| Crystal | Method | Remark | DOS(EF) [per eV per atom] | Sommerfeld parameter γ without mass enhancement [×10⁻⁴ k_B/K per atom] |
|---|---|---|---|---|
| a-Ni₄₁Cu₂₄Al₂₃P₁₂ | r2SCAN | a learned potential made the glass | 0.36 | 1.01 |
| amorphous Ta40W40Si20 | r2SCAN | a learned potential made the glass | 0.57 | 1.6 |